Simulation summary

When MoN2 [P-6m2] is calculated with r2SCAN, the root-mean-square displacement of molybdenum along the c axis at 298 K is 0.035 Å, the √⟨u_⊥c²⟩ of Mo at 298 K is 0.039 Å, the root-mean-square displacement of nitrogen along the c axis at 298 K is 0.046 Å and the √⟨u_⊥c²⟩ of N at 298 K is 0.056 Å.
When Ti3Pt2PdZn2Al [Amm2] is calculated with SevenNet-l3i5 (machine-learned potential), the polycrystalline shear modulus in the Voigt-Reuss-Hill approximation is 37.39 GPa, the Hill-averaged Young's modulus is 103.3 GPa, the Hill-averaged Poisson ratio is 0.381, the polycrystalline P-wave velocity is 4.514 km s⁻¹, the shear sound speed (polycrystalline) is 1.978 km s⁻¹ and the Debye temperature from elastic constants is 267.2 K.